Calculated properties

r2SCAN+rVV10 gives zirconium cobalt nickel phosphide (ZrCoNi2P) (space group No. 51) a density of 7.63 g/cm³, an energy above competing phases of 78 meV/atom, a cohesive energy of 5.57 eV/atom and a states at Fermi level of 0.72 per eV per atom.
r2SCAN+rVV10 predicts that (TiO2)0.71(ZrO2)0.29 glass (remark: a learned potential made the glass) has a harmonic heat capacity (100 K) of 0.211 J/(g K), a harmonic heat capacity (150 K) of 0.346 J/(g K), a harmonic heat capacity (200 K) of 0.453 J/(g K), a harmonic heat capacity (250 K) of 0.534 J/(g K), a harmonic heat capacity (300 K) of 0.593 J/(g K) and a harmonic heat capacity (400 K) of 0.670 J/(g K).
r2SCAN gives the Fe-Co compound Fe5Co3 (space group No. 71) a plasma frequency of 6.15 eV, a rms Fermi velocity of 7.18 ×10⁵ m/s, a resistivity times mean free path of 11.8 ×10⁻¹⁶ Ω m², a lowest plasma frequency of 5.98 eV, a highest plasma frequency of 6.34 eV and a resistivity times mean free path along best axis of 10.9 ×10⁻¹⁶ Ω m².
PET-MAD-S 1.6 (machine-learned potential) gives AgGaSiSe4 (space group I-4) a shear modulus (Hill average) of 19.81 GPa, a Young's modulus (Hill average) of 50.36 GPa, an elastic constant C11 of 52.96 GPa, an elastic constant C12 of 21.17 GPa, an elastic constant C13 of 32.04 GPa and an elastic constant C33 of 57.44 GPa.
r2SCAN with HSE06 band edges gives the HfGe2/InGaAs2(001) contact (remark: this method failed a lab check: a barrier's change between two contacts on one III–V crystal; this method failed a lab check: a barrier's change between two nitrides or other such compounds on Si or Ge) an electron barrier of 0.0212 eV and a hole barrier of 0.498 eV.
MACE-MPA-0 (machine-learned potential) predicts that InCr4NiSe8 (space group F-43m) (+2.25% uniaxial strain along [001]) has a volume of 21 Å³/atom.
PBEsol predicts that Sc3In2N5 (space group Immm) (+3% biaxial strain in the (100) plane) (remark: doubtful) has a static permittivity of 72.
r2SCAN predicts that La2Zn4InGa3 (space group P-4m2) has an electrons per atom (filled shells, In 5s) of 1.2, a band centre from the Fermi level (filled shells, In 5s) of -5.90 eV, an electrons per atom (filled shells, In 5p) of 2.5, a band centre from the Fermi level (filled shells, In 5p) of -3.10 eV, an electrons per atom (filled shells, Ga 4s) of 1.3 and a band centre from the Fermi level (filled shells, Ga 4s) of -6.47 eV.
r2SCAN gives the Ti-Fe-Al compound TiFe6Al (space group No. 123) (remark: elastically unstable) a density of 6.88 g/cm³.
MACE-MPA-0 (machine-learned potential) predicts that the Ta-Pd compound Ta3Pd (space group No. 223) has a volume of 17 Å³/atom.
r2SCAN gives calcium silver gold nitride (Ca6Ag2AuN) (space group No. 14) a calculated band gap of 0.0 eV.
r2SCAN predicts that the Zn-In-Ga compound ZnInGa5 (space group No. 123) has a unscreened plasma energy of free electrons of 9.07 eV, a least unscreened plasma energy over polarisations of 8.48 eV, a lowest plasmon of 12.97 eV, a plasmonic quality −ε1/ε2 at 633 nm of 1.9, a sunlight absorbed by an opaque piece of 12 % and a daylight through a 10 nm film of 9 %.